{"compound": "PbFeIn2O6", "space_group": "R3", "method": "r²SCAN+U", "magnetic moment per formula unit [μB]": 4.11}
{"compound": "Co4MgTb", "space_group": "F-43m, No. 216", "method": "r²SCAN", "remark": "4f moments left out", "magnetic moment per formula unit [μB]": 5.57}
{"compound": "WHg3O4", "space_group": "C2/c, No. 15", "method": "r²SCAN+U", "magnetic moment per formula unit [μB]": 0.00}
{"compound": "Nb2VIr5", "space_group": "Amm2", "method": "PBEsol+SOC", "remark": "another spin order may be lower", "magnetic moment per formula unit [μB]": 0.74}
{"compound": "ThTiO4", "space_group": "I41/amd", "method": "r²SCAN+rVV10", "magnetic moment per formula unit [μB]": 0.00}
{"compound": "InAuTa6", "space_group": "F4_132, No. 210", "method": "r²SCAN", "magnetic moment per formula unit [μB]": 0.00}
{"compound": "K2CuVS4", "space_group": "Fddd", "method": "r²SCAN", "magnetic moment per formula unit [μB]": 0.00}
{"compound": "NiFeP2", "space_group": "P2_1/m, No. 11", "method": "GGA-PBEsol", "magnetic moment per formula unit [μB]": 0.00}